| Formula | Symmetry | Case | Method | Remark | Result |
|---|---|---|---|---|---|
| Sc4P3S | Cmmm | - | r2SCAN | - | mean atomic volume 19 Å³/atom |
| Na5(CN2)2(N3) | I4/mmm | (001) surface | r2SCAN | - | E_vac − E_VBM 2.7 eV |
| CuGeS3 | P21/m | at 600 K | r2SCAN+rVV10 | - | ω at 50% κ_ph accumulation (100 nm grains) 74 cm⁻¹; ω at 90% κ_ph accumulation (100 nm grains) 145 cm⁻¹ |
| InPd4Sb3 | Imm2 | - | MS-B86bl | doubtful: it includes the strain energy of another functional's geometry | enthalpy of formation -0.5 eV per atom |
| Ag2FeSiS4 | Pc | spins up-down-up-down | PBEsol | - | average DOS within approximately ±0.4 eV of the Fermi level 0.337 states/eV per atom; maximum atom-resolved spin moment 3.086 μ_B; ΔE vs. the FM-start solution -8.751 meV per Fe atom |
| Ca2P2S6 | P21/c | holes | r2SCAN + SOC | - | thermopower S with 1e+18 carriers/cm³ at 300 K 700 uV/K; thermopower S with 1e+19 carriers/cm³ at 300 K 502 uV/K; thermopower S with 1e+20 carriers/cm³ at 300 K 305 uV/K; thermopower S with 1e+21 carriers/cm³ at 300 K 122 uV/K |
| Ba3HfF10 | Cmcm | interstitial F | r2SCAN with HSE06 band edges | - | ZPL position for electron capture by a center of charge 0 7.31 eV; reorganization energy for electron capture by the q = 0 defect 1.38 eV; mean energy of the phonons coupled to electron capture by a center of charge 0 33 meV; Huang–Rhys factor S (lower bound, electron capture, q = 0) 41.6; classical NMP barrier (e⁻ capture, initial charge state 0) 6.36 eV; PL peak position for radiative electron capture by the 0 charge state 5.93 eV |
| CuRuY | Imma | +2% biaxial strain in the (001) plane, other dimensions held | PBEsol | - | lowest zone-center optical phonon frequency (negative if imaginary) 109.9 cm⁻¹ |
| SnGe2Se3 | P3m1 | - | r2SCAN+rVV10 | - | C11 97.9 GPa; C12 24.5 GPa; C13 26.7 GPa; C33 34.9 GPa; C44 32.8 GPa; C14 22.5 GPa |
| zinc silicofluoride | P-31c | - | HSE06 | - | calculated band gap E_g 8.4 eV |
| CoNi8 | I4/mmm | - | r2SCAN + SOC | - | orbital magnetic moment of cobalt with spins along c 0.075 μ_B; orbital moment μ_L of Co for spins parallel to the a axis 0.073 μ_B |
| VMn2I6 | Pnnm | - | HSE06 | - | largest atomic magnetic moment 4.61 μ_B; net magnetization 0.00 T; energy of the lowest non-ferromagnetic order relative to the ferromagnetic state -10 meV per magnetic atom |
| Mg2NaRb2H7 | I4/mmm | - | r2SCAN | - | EFG asymmetry parameter η at the Mg site 0.00; magnitude of the Mg quadrupole coupling constant 4.31 MHz; highest NQR transition frequency for Mg 1.29 MHz |
| NbMnIrAl | F-43m | - | r2SCAN | - | mean atomic volume 14 Å³/atom |
| cubic Sc4C3(100) with an orthorhombic ZnSiN2(010) overlayer | - | - | r2SCAN+rVV10 | - | interfacial work of separation 2.60 J m⁻²; minimum atom–atom distance between film and substrate 1.85 angstrom; dipole potential step across the interface 1.13 eV |
| Zn8Pt3Ba3 | Immm | - | r2SCAN | - | Bader partial charge averaged over Ba sites 1.26 e; Bader partial charge averaged over Pt sites -1.22 e; Bader partial charge averaged over Zn sites -0.02 e |
| Hf2SrBaO6 | R3 | +1.5% shear strain between [0001] and [11-20] | r2SCAN | without LO-TO splitting | highest phonon wavenumber at q = 0 (without LO–TO splitting) 674 cm⁻¹ |
| Y5Ge4 | Cmce | at 300 K | r2SCAN | - | cubic anharmonic force as a percentage of the harmonic force at classical thermal displacements 17; four-phonon scattering as a percentage of all scattering of heat-carrying phonons 8; percentage of κ_lat carried by phonon coherences 12 |
| Sr2Mg6Zn | C2/m | - | r2SCAN | - | imaginary dielectric function ε_2 (interband only) at 3 eV 5.6; imaginary dielectric function ε_2 (interband only) at 5 eV 1.6 |
| SnCdPAs | I212121 | - | SCAN+rVV10 | - | mean atomic volume 27 Å³/atom |
| Sn2SeS3 | R-3m | -1.2% biaxial strain in the (0001) plane | r2SCAN | - | calculated band gap E_g 1.1 eV |
| K3CsFr2Br6 | C2/m | - | PBEsol | - | lowest zone-center optical phonon frequency (negative if imaginary) 33.35 cm⁻¹; orientationally averaged electronic relative permittivity ε_r,∞ 2.711; isotropically averaged refractive index n(λ → ∞) 1.647 |
| PdSr2As2 | C2/m | - | r2SCAN+rVV10 | - | ratio of absorption cross-section to particle volume for a small sphere suspended in water at wavelengths of 400 to 700 nm 14 μm²/μm³; ratio of absorption cross-section to particle volume for a small sphere suspended in water at wavelengths of 700 to 1350 nm 8.6 μm²/μm³ |
| Sn3AgHf5 | P63/mcm | - | r2SCAN | - | ratio of absorption cross-section to particle volume for a small sphere suspended in water at wavelengths of 400 to 700 nm 15 μm²/μm³; ratio of absorption cross-section to particle volume for a small sphere suspended in water at wavelengths of 700 to 1350 nm 5.6 μm²/μm³ |
| ZnY3Te | C2/m | - | r2SCAN+rVV10 | - | logarithmic volume derivative of the magnetic moment 1.06; bulk modulus −V(∂P/∂V) 60.6 GPa |
| Ta2V3Rh | P63/mmc | - | r2SCAN | - | 5d orbital population per Ta atom (occupied states) 4.0; tantalum 5d band centre (filled states only, Fermi level at zero) -2.10 eV; 3d orbital population per V atom (occupied states) 4.0; vanadium 3d band centre (filled states only, Fermi level at zero) -1.74 eV; 4d orbital population per Rh atom (occupied states) 8.1; rhodium 4d band centre (filled states only, Fermi level at zero) -3.73 eV |
| monoclinic zirconium oxide | - | Si-on-Zr substitution next to a Ta-on-Zr substitution | r2SCAN | - | charge-state transition level (2+/1+) referenced to the VBM -0.04 eV; charge-state transition level (1+/1-) referenced to the VBM 3.99 eV |
| a-B0.37Si0.32Y0.31O0.664N0.664 | - | - | r2SCAN+rVV10 | a learned potential made the glass | ε_∞ 3.69; static relative permittivity 10.9 |
| Ta2HfTe6 | C2/m | 2D sheet, 1 layer | optPBE-vdW | - | cleavage energy E_cl 0.4 J m⁻² |
| ZnHg2CdTe4 | Pmm2 | - | MACE-MPA-0 (machine-learned potential) | - | lowest zone-center optical phonon frequency (negative if imaginary) 27.47 cm⁻¹ |
| Y2Pd3In5 | Cmc21 | - | r2SCAN | - | ρ × λ (worst axis) 63.9 ×10⁻¹⁶ Ω m² |
| Au4Si | C2221 | - | r2SCAN | - | N_5d(E_F) of Au in states/(eV·Au atom) 0.030; N_3p(E_F) of Si in states/(eV·Si atom) 0.13 |